Simulation summary

MgPuF$_{6}$ (Fm$\bar{3}$m) was studied in DFT (r2SCAN), where its net magnetic moment equals 4.0 μB per formula unit.